Simulation summary

Calculations on C₁₅H₁₆N₂S (P-1) with r²SCAN+rVV10 yield an effective mass of electrons of 1.70 m₀.